{"compound": "RbZrCl5", "space_group": "#15", "method": "HSE06", "computed smallest valence-to-conduction band separation at the same k-point [eV]": 4.22, "computed band gap with SOC [eV]": 4.15}
{"compound": "Ba2CeFe2O6", "space_group": "#166", "method": "HSE06", "computed band gap [eV]": 2.48}
{"compound": "C2H6N4O", "space_group": "#14", "method": "r2SCAN+rVV10", "energy separation ΔE to the next valence band [eV]": 0.00}
{"compound": "CsRbCeBr6", "space_group": "#163", "method": "HSE06", "computed smallest valence-to-conduction band separation at the same k-point [eV]": 2.65, "computed band gap with SOC [eV]": 2.52}
{"compound": "C14H10Cl2Cu2N4", "space_group": "P21/c", "method": "r2SCAN with spin–orbit coupling", "SOC-induced valence-band spin splitting [meV]": 0.00, "valence-band spin-splitting strength α_v [eV Å]": 0.00, "conduction-band spin splitting [meV]": 0.00, "SOC-induced spin-splitting parameter α (conduction band) [eV Å]": 0.00}
{"compound": "CsDyGeI6", "space_group": "#149", "method": "r2SCAN+rVV10", "mean Bader charge on cesium atoms [e]": 0.84, "mean Bader charge on dysprosium atoms [e]": 1.90, "mean Bader charge on germanium atoms [e]": 0.80, "mean Bader charge on iodine atoms [e]": -0.59}
{"compound": "WCo2Pt", "space_group": "I-4m2", "method": "r2SCAN", "mean Bader charge on tungsten atoms [e]": 0.93, "mean Bader charge on cobalt atoms [e]": 0.08, "mean Bader charge on platinum atoms [e]": -1.09}
{"compound": "Cs4B9Se9", "space_group": "#2", "method": "r2SCAN+rVV10", "convex hull distance ΔE_hull [meV/atom]": 0.0, "energy of cohesion [eV per atom]": 4.54, "ρ_calc [g/cm³]": 3.88}
{"compound": "Sc2IrAl3", "space_group": "#166", "method": "r2SCAN", "Sc 3d electron count per atom (filled states)": 1.8, "band center ε_3d − E_F of occupied Sc states [eV]": -1.78, "Ir 5d electron count per atom (filled states)": 8.2, "band center ε_5d − E_F of occupied Ir states [eV]": -3.07, "Al 3p electron count per atom (filled states)": 2.5, "band center ε_3p − E_F of occupied Al states [eV]": -3.42}
{"compound": "C6HF5O", "space_group": "#9", "system": "-3% strain along [100], no Poisson relaxation", "method": "rVV10", "electron effective mass [mₑ]": 0.64}
{"compound": "MnGe6Se8", "space_group": "#148", "method": "r2SCAN+rVV10", "saturation magnetisation μ_0M_s [T]": 0.095}
{"compound": "Mg2Ni", "space_group": "I4/mmm", "method": "r2SCAN", "Ni 3d contribution to N(E_F) in states per eV per Ni atom": 0.51}